compound, symmetry, functional, result
trigonal Pt2NbTaSe6Te2, P3m1, rVV10, unit-cell volume 580.5 Å³; number of formula units Z 2
orthorhombic Pd3CoY4, Pmm2, DFT-r2SCAN, unit cell volume 174.9 Å³; number of atoms in the cell 8
rhombohedral MgPdF6, R-3, DFT-r2SCAN, unit cell volume (hexagonal axes) 287.8 Å³; number of formula units Z 3
orthorhombic ZnTi2B2, Cmmm, DFT-r2SCAN, unit cell volume (Z = 2) 111.2 Å³